crystal & space group & theory & remark & result \\
\hline
YZnPO & R-3m & r²SCAN + SOC & - & undoped conductivity over relaxation time (a, 900 K) 0.0015 ×10¹⁸ per Ω m s; undoped conductivity over relaxation time (c, 900 K) 0.00030 ×10¹⁸ per Ω m s \\
rhombohedral CaMgIn$_4$S$_8$ & R3m & HSE06 + SOC & - & undoped conductivity over relaxation time (a, 900 K) 0.00082 ×10¹⁸ per Ω m s; undoped conductivity over relaxation time (c, 900 K) 0.00091 ×10¹⁸ per Ω m s \\
orthorhombic YMoN$_3$ & Ama2 & r²SCAN + SOC & The undoped crystal's own electrons and holes change the coefficient by 10 μV/K or more up to 10¹⁸ per cm³ at 900 K, and the second set's often at heavier doping and lower temperature too. Those values hang on the gap, and on giving electrons and holes the same relaxation time. r2SCAN usually makes a gap too narrow. HSE06 gives these bands a gap of 1.98 eV & undoped conductivity over relaxation time (a, 600 K) 0.00014 ×10¹⁸ per Ω m s; undoped conductivity over relaxation time (a, 900 K) 0.013 ×10¹⁸ per Ω m s; undoped conductivity over relaxation time (b, 600 K) 4.4e-06 ×10¹⁸ per Ω m s; undoped conductivity over relaxation time (b, 900 K) 0.00037 ×10¹⁸ per Ω m s; undoped conductivity over relaxation time (c, 600 K) 5.5e-05 ×10¹⁸ per Ω m s; undoped conductivity over relaxation time (c, 900 K) 0.0056 ×10¹⁸ per Ω m s \\
tetragonal AgIn$_2$AsTe$_2$ & I$\bar{4}$m2 & r²SCAN + SOC & The undoped crystal's own electrons and holes change the coefficient by 10 μV/K or more up to 10¹⁹ per cm³ at 300 K, up to 10¹⁹ at 600 K and up to 10²⁰ at 900 K, and the second set's often at heavier doping and lower temperature too. Those values, of which some even have their sign reversed, hang on the gap, and on giving electrons and holes the same relaxation time. r2SCAN usually makes a gap too narrow. HSE06 gives these bands a gap of 0.34 eV & undoped conductivity over relaxation time (300 K) 0.25 ×10¹⁸ per Ω m s; undoped conductivity over relaxation time (600 K) 0.89 ×10¹⁸ per Ω m s; undoped conductivity over relaxation time (900 K) 1.9 ×10¹⁸ per Ω m s \\
rhombohedral ScSb$_3$Te$_6$ & R$\bar{3}$m & r²SCAN + SOC & The undoped crystal's own electrons and holes change the coefficient by 10 μV/K or more up to 10¹⁸ per cm³ at 600 K and up to 10¹⁹ at 900 K, and the second set's often at heavier doping and lower temperature too. Those values, of which some even have their sign reversed, hang on the gap, and on giving electrons and holes the same relaxation time. r2SCAN usually makes a gap too narrow. HSE06 gives these bands a gap of 0.87 eV & undoped conductivity over relaxation time (300 K) 1.5e-05 ×10¹⁸ per Ω m s; undoped conductivity over relaxation time (600 K) 0.022 ×10¹⁸ per Ω m s; undoped conductivity over relaxation time (900 K) 0.29 ×10¹⁸ per Ω m s \\
CaSnS2F & P4/nmm & r²SCAN + SOC & The undoped crystal's own electrons and holes change the coefficient by 10 μV/K or more up to 10²¹ per cm³ at 300 K, up to 10²¹ at 600 K and up to 10²¹ at 900 K, and the second set's often at heavier doping and lower temperature too. Those values, of which some even have their sign reversed, hang on the overlap, and on giving electrons and holes the same relaxation time. r2SCAN can close a real gap & undoped conductivity over relaxation time (a, 300 K) 530 ×10¹⁸ per Ω m s; undoped conductivity over relaxation time (a, 600 K) 530 ×10¹⁸ per Ω m s; undoped conductivity over relaxation time (a, 900 K) 530 ×10¹⁸ per Ω m s; undoped conductivity over relaxation time (c, 300 K) 0.13 ×10¹⁸ per Ω m s; undoped conductivity over relaxation time (c, 600 K) 0.13 ×10¹⁸ per Ω m s; undoped conductivity over relaxation time (c, 900 K) 0.14 ×10¹⁸ per Ω m s \\
orthorhombic Ca$_4$N$_2$S & Cmcm & r²SCAN + SOC & - & undoped conductivity over relaxation time (900 K) 0.0013 ×10¹⁸ per Ω m s \\
ZnSiAsP & I212121 & HSE06 + SOC & - & undoped conductivity over relaxation time (a, 900 K) 0.00010 ×10¹⁸ per Ω m s; undoped conductivity over relaxation time (b, 900 K) 0.00012 ×10¹⁸ per Ω m s; undoped conductivity over relaxation time (c, 900 K) 0.00015 ×10¹⁸ per Ω m s \\
orthorhombic ordered Cd$_{0.2}$Zn$_{0.8}$Te$_{0.8}$Se$_{0.2}$ & Imm2 & r²SCAN + SOC & - & undoped conductivity over relaxation time (a, 900 K) 0.00081 ×10¹⁸ per Ω m s; undoped conductivity over relaxation time (b, 900 K) 0.00075 ×10¹⁸ per Ω m s; undoped conductivity over relaxation time (c, 900 K) 0.00079 ×10¹⁸ per Ω m s \\
Al2SbP & I-42d & r²SCAN + SOC & - & undoped conductivity over relaxation time (900 K) 0.0013 ×10¹⁸ per Ω m s \\
Y2Ti2O5S2 & I4/mmm & r²SCAN + SOC & The undoped crystal's own electrons and holes change the coefficient by 10 μV/K or more up to 10¹⁸ per cm³ at 900 K, and the second set's often at heavier doping and lower temperature too. Those values hang on the gap, and on giving electrons and holes the same relaxation time. r2SCAN usually makes a gap too narrow. HSE06 gives these bands a gap of 1.91 eV & undoped conductivity over relaxation time (a, 600 K) 0.00032 ×10¹⁸ per Ω m s; undoped conductivity over relaxation time (a, 900 K) 0.019 ×10¹⁸ per Ω m s; undoped conductivity over relaxation time (c, 600 K) 6.8e-06 ×10¹⁸ per Ω m s; undoped conductivity over relaxation time (c, 900 K) 0.00056 ×10¹⁸ per Ω m s \\
triclinic SrWN$_3$ & P1 & HSE06 + SOC & - & undoped conductivity over relaxation time (900 K) 9.9e-05 ×10¹⁸ per Ω m s \\
Al2CTe & I-42d & r²SCAN + SOC & The undoped crystal's own electrons and holes change the coefficient by 10 μV/K or more up to 10¹⁸ per cm³ at 900 K, and the second set's often at heavier doping and lower temperature too. Those values hang on the gap, and on giving electrons and holes the same relaxation time. r2SCAN usually makes a gap too narrow. HSE06 gives these bands a gap of 1.26 eV & undoped conductivity over relaxation time (600 K) 0.00041 ×10¹⁸ per Ω m s; undoped conductivity over relaxation time (900 K) 0.019 ×10¹⁸ per Ω m s \\
monoclinic AgPb$_2$Br$_5$ & C2/c & r²SCAN + SOC & - & undoped conductivity over relaxation time (best conducting, 900 K) 0.00035 ×10¹⁸ per Ω m s; undoped conductivity over relaxation time (second, 900 K) 0.00027 ×10¹⁸ per Ω m s; undoped conductivity over relaxation time (third, 900 K) 0.00010 ×10¹⁸ per Ω m s \\
orthorhombic ordered Ba$_{0.5}$Sr$_{1.5}$Si & Pmc2$_1$ & HSE06 + SOC & - & undoped conductivity over relaxation time (c, 300 K) 1.3e-05 ×10¹⁸ per Ω m s; undoped conductivity over relaxation time (c, 600 K) 0.0089 ×10¹⁸ per Ω m s; undoped conductivity over relaxation time (c, 900 K) 0.11 ×10¹⁸ per Ω m s \\
monoclinic CaMoN$_3$ & C2/m & r²SCAN + SOC & The undoped crystal's own electrons and holes change the coefficient by 10 μV/K or more up to 10¹⁹ per cm³ at 900 K, and the second set's often at heavier doping and lower temperature too. Those values hang on the gap, and on giving electrons and holes the same relaxation time. r2SCAN usually makes a gap too narrow. HSE06 gives these bands a gap of 1.73 eV & undoped conductivity over relaxation time (600 K) 0.00036 ×10¹⁸ per Ω m s; undoped conductivity over relaxation time (900 K) 0.022 ×10¹⁸ per Ω m s \\
Ba3CaGe2 & Ibam & r²SCAN + SOC & The undoped crystal's own electrons and holes change the coefficient by 10 μV/K or more up to 10¹⁸ per cm³ at 300 K, up to 10¹⁹ at 600 K and up to 10²⁰ at 900 K, and the second set's often at heavier doping and lower temperature too. Those values, of which some even have their sign reversed, hang on the gap, and on giving electrons and holes the same relaxation time. r2SCAN usually makes a gap too narrow. HSE06 gives these bands a gap of 0.33 eV & undoped conductivity over relaxation time (a, 300 K) 0.064 ×10¹⁸ per Ω m s; undoped conductivity over relaxation time (a, 600 K) 0.86 ×10¹⁸ per Ω m s; undoped conductivity over relaxation time (a, 900 K) 2.6 ×10¹⁸ per Ω m s; undoped conductivity over relaxation time (b, 300 K) 0.011 ×10¹⁸ per Ω m s; undoped conductivity over relaxation time (b, 600 K) 0.16 ×10¹⁸ per Ω m s; undoped conductivity over relaxation time (b, 900 K) 0.50 ×10¹⁸ per Ω m s \\
TaNiTe5 & Cmcm & r²SCAN + SOC & The undoped crystal's own electrons and holes change the coefficient by 10 μV/K or more up to 10²¹ per cm³ at 300 K, up to 10²¹ at 600 K and up to 10²¹ at 900 K, and the second set's often at heavier doping and lower temperature too. Those values, of which some even have their sign reversed, hang on the overlap, and on giving electrons and holes the same relaxation time. r2SCAN can close a real gap. HSE06 gives these bands no gap & undoped conductivity over relaxation time (a, 300 K) 290 ×10¹⁸ per Ω m s; undoped conductivity over relaxation time (a, 600 K) 280 ×10¹⁸ per Ω m s; undoped conductivity over relaxation time (a, 900 K) 280 ×10¹⁸ per Ω m s; undoped conductivity over relaxation time (b, 300 K) 29 ×10¹⁸ per Ω m s; undoped conductivity over relaxation time (b, 600 K) 29 ×10¹⁸ per Ω m s; undoped conductivity over relaxation time (b, 900 K) 30 ×10¹⁸ per Ω m s \\
rhombohedral ScInSe$_2$ & R3m & HSE06 + SOC & - & undoped conductivity over relaxation time (a, 300 K) 0.0013 ×10¹⁸ per Ω m s; undoped conductivity over relaxation time (a, 600 K) 0.12 ×10¹⁸ per Ω m s; undoped conductivity over relaxation time (a, 900 K) 0.72 ×10¹⁸ per Ω m s; undoped conductivity over relaxation time (c, 300 K) 0.0035 ×10¹⁸ per Ω m s; undoped conductivity over relaxation time (c, 600 K) 0.31 ×10¹⁸ per Ω m s; undoped conductivity over relaxation time (c, 900 K) 1.8 ×10¹⁸ per Ω m s \\
monoclinic GeS & P2$_1$/m & HSE06 + SOC & - & undoped conductivity over relaxation time (third, 300 K) 5e-05 ×10¹⁸ per Ω m s; undoped conductivity over relaxation time (third, 600 K) 0.012 ×10¹⁸ per Ω m s; undoped conductivity over relaxation time (third, 900 K) 0.098 ×10¹⁸ per Ω m s \\
orthorhombic Ag$_3$PSe$_4$ & Pmn2$_1$ & r²SCAN + SOC & The undoped crystal's own electrons and holes change the coefficient by 10 μV/K or more up to 10¹⁹ per cm³ at 900 K, and the second set's often at heavier doping and lower temperature too. Those values hang on the gap, and on giving electrons and holes the same relaxation time. r2SCAN usually makes a gap too narrow. HSE06 gives these bands a gap of 1.40 eV & undoped conductivity over relaxation time (a, 600 K) 0.0027 ×10¹⁸ per Ω m s; undoped conductivity over relaxation time (a, 900 K) 0.071 ×10¹⁸ per Ω m s; undoped conductivity over relaxation time (b, 600 K) 0.0019 ×10¹⁸ per Ω m s; undoped conductivity over relaxation time (b, 900 K) 0.049 ×10¹⁸ per Ω m s; undoped conductivity over relaxation time (c, 600 K) 0.0018 ×10¹⁸ per Ω m s; undoped conductivity over relaxation time (c, 900 K) 0.042 ×10¹⁸ per Ω m s \\
monoclinic RhSiTe & P2$_1$/c & r²SCAN + SOC & The undoped crystal's own electrons and holes change the coefficient by 10 μV/K or more up to 10¹⁸ per cm³ at 600 K and up to 10¹⁹ at 900 K, and the second set's often at heavier doping and lower temperature too. Those values hang on the gap, and on giving electrons and holes the same relaxation time. r2SCAN usually makes a gap too narrow. HSE06 gives these bands a gap of 0.95 eV & undoped conductivity over relaxation time (third, 300 K) 7.8e-06 ×10¹⁸ per Ω m s; undoped conductivity over relaxation time (third, 600 K) 0.012 ×10¹⁸ per Ω m s; undoped conductivity over relaxation time (third, 900 K) 0.22 ×10¹⁸ per Ω m s \\
monoclinic ordered ZnTe$_{0.5}$S$_{0.5}$ & Cm & r²SCAN + SOC & - & undoped conductivity over relaxation time (900 K) 0.00038 ×10¹⁸ per Ω m s \\
orthorhombic Sr$_4$AsNTe & Cmcm & HSE06 + SOC & - & undoped conductivity over relaxation time (600 K) 6.4e-05 ×10¹⁸ per Ω m s; undoped conductivity over relaxation time (900 K) 0.0048 ×10¹⁸ per Ω m s \\
CrB-type SrGe & - & r²SCAN + SOC & The undoped crystal's own electrons and holes change the coefficient by 10 μV/K or more up to 10²¹ per cm³ at 300 K, up to 10²¹ at 600 K and up to 10²¹ at 900 K, and the second set's often at heavier doping and lower temperature too. Those values, of which some even have their sign reversed, hang on the overlap, and on giving electrons and holes the same relaxation time. r2SCAN can close a real gap & undoped conductivity over relaxation time (c, 300 K) 230 ×10¹⁸ per Ω m s; undoped conductivity over relaxation time (c, 600 K) 230 ×10¹⁸ per Ω m s; undoped conductivity over relaxation time (c, 900 K) 230 ×10¹⁸ per Ω m s \\
orthorhombic PbSe & Cmcm & HSE06 + SOC & - & undoped conductivity over relaxation time (600 K) 0.0021 ×10¹⁸ per Ω m s; undoped conductivity over relaxation time (900 K) 0.075 ×10¹⁸ per Ω m s \\
orthorhombic Sr$_2$ZnP$_2$ & Cmc2$_1$ & HSE06 + SOC & - & undoped conductivity over relaxation time (900 K) 0.00042 ×10¹⁸ per Ω m s \\
monoclinic AgCuTiTe$_3$ & C2/m & r²SCAN + SOC & The undoped crystal's own electrons and holes change the coefficient by 10 μV/K or more up to 10¹⁹ per cm³ at 300 K, up to 10²⁰ at 600 K and up to 10²⁰ at 900 K, and the second set's often at heavier doping and lower temperature too. Those values hang on the gap, and on giving electrons and holes the same relaxation time. r2SCAN usually makes a gap too narrow. HSE06 gives these bands a gap of 0.46 eV & undoped conductivity over relaxation time (300 K) 0.51 ×10¹⁸ per Ω m s; undoped conductivity over relaxation time (600 K) 3.2 ×10¹⁸ per Ω m s; undoped conductivity over relaxation time (900 K) 6.8 ×10¹⁸ per Ω m s \\
Ga4SnSb2Te & I-42m & r²SCAN + SOC & The undoped crystal's own electrons and holes change the coefficient by 10 μV/K or more up to 10¹⁸ per cm³ at 600 K and up to 10¹⁹ at 900 K, and the second set's often at heavier doping and lower temperature too. Those values, of which some even have their sign reversed, hang on the gap, and on giving electrons and holes the same relaxation time. r2SCAN usually makes a gap too narrow. HSE06 gives these bands a gap of 0.63 eV & undoped conductivity over relaxation time (a, 300 K) 0.0055 ×10¹⁸ per Ω m s; undoped conductivity over relaxation time (a, 600 K) 0.16 ×10¹⁸ per Ω m s; undoped conductivity over relaxation time (a, 900 K) 0.78 ×10¹⁸ per Ω m s; undoped conductivity over relaxation time (c, 300 K) 0.0056 ×10¹⁸ per Ω m s; undoped conductivity over relaxation time (c, 600 K) 0.16 ×10¹⁸ per Ω m s; undoped conductivity over relaxation time (c, 900 K) 0.76 ×10¹⁸ per Ω m s \\
monoclinic ordered CuTe$_{0.5}$Se$_{1.5}$ & Cc & r²SCAN + SOC & The undoped crystal's own electrons and holes change the coefficient by 10 μV/K or more up to 10¹⁹ per cm³ at 600 K and up to 10²⁰ at 900 K, and the second set's often at heavier doping and lower temperature too. Those values hang on the gap, and on giving electrons and holes the same relaxation time. r2SCAN usually makes a gap too narrow. HSE06 gives these bands a gap of 0.97 eV & undoped conductivity over relaxation time (third, 300 K) 0.00026 ×10¹⁸ per Ω m s; undoped conductivity over relaxation time (third, 600 K) 0.052 ×10¹⁸ per Ω m s; undoped conductivity over relaxation time (third, 900 K) 0.42 ×10¹⁸ per Ω m s \\
monoclinic RhTeCl & C2/m & HSE06 + SOC & - & undoped conductivity over relaxation time (best conducting, 900 K) 0.00095 ×10¹⁸ per Ω m s; undoped conductivity over relaxation time (second, 900 K) 0.00093 ×10¹⁸ per Ω m s; undoped conductivity over relaxation time (third, 900 K) 0.00069 ×10¹⁸ per Ω m s \\
monoclinic SrBiCuOSe$_2$ & P2$_1$/m & HSE06 + SOC & - & undoped conductivity over relaxation time (best conducting, 900 K) 0.0066 ×10¹⁸ per Ω m s \\